First-principles data

intermetallic IrCu5 (space group C2/m) was studied in r²SCAN (remark: metallic, and in good metals electrons carry most of the heat), where its bulk-to-shear modulus ratio equals 3.08, its longitudinal sound velocity equals 4.80 km/s, its transverse elastic wave velocity vt equals 2.29 km/s, its vm equals 2.57 km/s, its Debye characteristic temperature equals 334 K and its lower limit of lattice thermal conductivity equals 0.99 W/mK.
intermetallic YZr2Ga (space group Cmcm) was studied in r²SCAN (remark: metallic, and in good metals electrons carry most of the heat), where its bulk-to-shear modulus ratio equals 2.27, its longitudinal sound velocity equals 4.42 km/s, its transverse elastic wave velocity vt equals 2.33 km/s, its vm equals 2.60 km/s, its Debye characteristic temperature equals 270 K and its lower limit of lattice thermal conductivity equals 0.61 W/mK.
NiGeO3 (space group R-3) was studied in r²SCAN+U, where its bulk-to-shear modulus ratio equals 2.04, its longitudinal sound velocity equals 7.60 km/s, its transverse elastic wave velocity vt equals 4.14 km/s, its vm equals 4.62 km/s, its Debye characteristic temperature equals 646 K and its lower limit of lattice thermal conductivity equals 2.0 W/mK.
Within r²SCAN, Y5NiAg4 (space group P4/mmm) (remark: metallic, and in good metals electrons carry most of the heat) is found to have a bulk-to-shear modulus ratio of 2.58, a longitudinal sound velocity of 4.09 km/s, a transverse elastic wave velocity vt of 2.07 km/s, a vm of 2.32 km/s, a Debye characteristic temperature of 243 K and a lower limit of lattice thermal conductivity of 0.57 W/mK.